{"formula": "Zr5Pb3P", "sg": "P63/mcm", "xc": "a learned potential, quasi-harmonic to first order, on a structure that the potential relaxed and DFT didn't", "average linear thermal expansion coefficient at 300 K (machine-learning potential) [×10⁻⁶ K⁻¹]": 9.1, "average coefficient of linear thermal expansion between 300 and 1000 K from a machine-learned interatomic potential [×10⁻⁶ K⁻¹]": 9.4, "mean Grüneisen constant at 300 K using a machine-learned force field": 1.65, "thermal pressure coefficient αK_T at 300 K (MLIP) [MPa/K]": 3.02, "axial thermal expansivity along a at T = 300 K using a machine-learned force field [×10⁻⁶ K⁻¹]": 7.4, "linear thermal expansivity parallel to b at T = 300 K (machine-learned force field) [×10⁻⁶ K⁻¹]": 7.4}
{"formula": "orthorhombic NiGe", "sg": "Pnma", "xc": "PET-OMAD, quasi-harmonic to first order (on a structure that the potential relaxed and DFT didn't)", "average linear thermal expansion coefficient at 300 K (machine-learning potential) [×10⁻⁶ K⁻¹]": 13.3, "axial thermal expansivity along a at T = 300 K using a machine-learned force field [×10⁻⁶ K⁻¹]": 15.4, "linear thermal expansivity parallel to b at T = 300 K (machine-learned force field) [×10⁻⁶ K⁻¹]": -7.1, "axial thermal expansivity (1/c)(dc/dT) at 300 K from an ML potential [×10⁻⁶ K⁻¹]": 31.6}
{"formula": "cubic sodium lanthanum oxide (NaLaO2)", "sg": "Fd-3m, cubic", "xc": "a learned potential, quasi-harmonic to first order, on a structure that the potential relaxed and DFT didn't", "average linear thermal expansion coefficient at 300 K (machine-learning potential) [×10⁻⁶ K⁻¹]": 19.8, "mean Grüneisen constant at 300 K using a machine-learned force field": 1.90, "thermal pressure coefficient αK_T at 300 K (MLIP) [MPa/K]": 4.22, "axial thermal expansivity along a at T = 300 K using a machine-learned force field [×10⁻⁶ K⁻¹]": 19.8, "linear thermal expansivity parallel to b at T = 300 K (machine-learned force field) [×10⁻⁶ K⁻¹]": 19.8, "axial thermal expansivity (1/c)(dc/dT) at 300 K from an ML potential [×10⁻⁶ K⁻¹]": 19.8}
{"formula": "RbZr2P3O12", "sg": "P213", "xc": "a learned potential, quasi-harmonic to first order, on a structure that the potential relaxed and DFT didn't", "average linear thermal expansion coefficient at 300 K (machine-learning potential) [×10⁻⁶ K⁻¹]": 0.4, "average coefficient of linear thermal expansion between 300 and 1000 K from a machine-learned interatomic potential [×10⁻⁶ K⁻¹]": 1.5, "mean Grüneisen constant at 300 K using a machine-learned force field": 0.07, "thermal pressure coefficient αK_T at 300 K (MLIP) [MPa/K]": 0.13, "axial thermal expansivity along a at T = 300 K using a machine-learned force field [×10⁻⁶ K⁻¹]": 0.4, "linear thermal expansivity parallel to b at T = 300 K (machine-learned force field) [×10⁻⁶ K⁻¹]": 0.4, "measured": "RbZr2P3O12 (rhombohedral, NaZr2(PO4)3 type, R-3c): linear thermal expansion coefficient -0.36 10⁻⁶/K (293 to 1273 K, average linear coefficient)"}